crystal & theory & W$_{sep}$ [J/m^2] & shortest interfacial contact distance [Å] & interface dipole barrier [eV] \\
\hline
Cmcm Gd3NbO7(100) on F-43m GaSb(110) & r2SCAN+rVV10 & 0.98 & 1.85 & -2.02 \\